First-principles data

At the PET-MAD-S 1.6+D3(BJ) (machine-learned potential) level, ordered Mg0.5Hg0.5GeP2 in I-4 shows a cell volume V of 351.0 Å³ and a number of atoms in the cell of 16.
According to PBE+U, Mn2CoMoO6 in R3 has a cell volume (hexagonal axes, 30 atoms) of 344.1 Å³.
According to GGA-PBEsol, ordered ZnSn0.5Si0.5O3 in R3 has a unit cell volume (hexagonal axes) of 305.6 Å³, a number of atoms in the cell of 30 and a volume per atom of 10.19 Å³.
According to GGA-PBEsol, Ca3Zn in P-6m2 has a volume of the conventional unit cell (4 atoms) of 136.3 Å³.
According to r²SCAN, BiNbO4 in Imm2 has a cell volume V of 196.2 Å³, a number of formula units Z of 2 and a volume per atom of 16.35 Å³.
At the GFN1-xTB (tight binding) level, In5P2As3 in I-4m2 shows a unit-cell volume of 548.8 Å³, a number of formula units Z of 2 and a volume per atom of 27.44 Å³.
According to N12, CaMn2P2 in P-3m1 has a cell volume of 78.69 Å³ and a number of formula units Z of 1.
According to GGA-PBEsol, CrHfAs2 in P-3m1 has a conventional cell volume (4 atoms) of 70.20 Å³.
At the GGA-PBEsol level, Na3I2Cl in C2/c shows a cell volume (24 atoms) of 701.9 Å³.
At the r²SCAN level, Zr19Te36 in P-3m1 shows a conventional cell volume of 1731 Å³ and a number of formula units Z of 1.
According to r2SCAN+rVV10, tantalum dinitride in C2/m has a unit cell volume (144 atoms) of 2055 Å³ and a volume per atom of 14.27 Å³.
At the GGA-PBE level, C15 HfZn2 shows a cell volume V of 396.7 Å³ and a number of atoms in the cell of 24.